First-principles data

DFT (LDA) predicts that Mo has a volume of the conventional unit cell (2 atoms) of 30.08 Å³ and a volume per atom of 15.04 Å³. r2SCAN+rVV10 gives Sb2SeTe2 in R-3m, #166 a volume of the conventional unit cell (hexagonal axes, Z = 6) of 924.9 Å³ and a volume per atom of 30.83 Å³. DFT-r2SCAN predicts that CaNiSn in P4/nmm, #129 has a unit cell volume (Z = 2) of 134.7 Å³ and a volume per atom of 22.45 Å³. DFT-r2SCAN gives anatase-type O2Sn a cell volume V of 163.2 Å³ and a number of formula units Z of 4. DFT-r2SCAN gives Mg6Ir7Al16 in Fm-3m a unit cell volume (Z = 4) of 1842 Å³. DFT-r2SCAN gives C4Mo2TaV in R-3m, #166 a conventional cell volume (hexagonal axes, 24 atoms) of 244.9 Å³ and a volume per atom of 10.20 Å³. DFT-PBEsol predicts that PdPt7Sn in Imm2 has a conventional cell volume (18 atoms) of 277.0 Å³. r2SCAN+rVV10 gives AsLiYb in P-62m, #189 a cell volume (9 atoms) of 178.0 Å³.